DFT results

crystal  symmetry  system  functional  result
AgH₆IrPb  P3m1, trigonal  -  PET-OMat-S (machine-learned potential)  wavenumber of the lowest-lying optical phonon at the Brillouin zone centre (negative if imaginary) -253.9 cm-1
Al₆As₂P₃Sb  Pmm2, orthorhombic  -  PET-MAD-S 1.6 (machine-learned potential)  wavenumber of the lowest-lying optical phonon at the Brillouin zone centre (negative if imaginary) 59.93 cm-1; lattice thermal conductivity (κ_xx + κ_yy + κ_zz)/3 at room temperature 31.97 W/mK; κ_l,avg (300 K, no isotope scattering) 32.23 W/mK
Co₂C (dicobalt carbide)  Pnnm, orthorhombic  -2.25% equibiaxial strain in (001)  r2SCAN meta-GGA  wavenumber of the lowest-lying optical phonon at the Brillouin zone centre (negative if imaginary) 161.3 cm-1
ordered NaMg₀.₅Hg₀.₅F₃  R3, rhombohedral  -0.5% axial strain in the [1-100] direction  r2SCAN meta-GGA  wavenumber of the lowest-lying optical phonon at the Brillouin zone centre (negative if imaginary) 104.7 cm-1; average ε_∞ 2.213; zero-frequency electronic refractive index (directional average) 1.488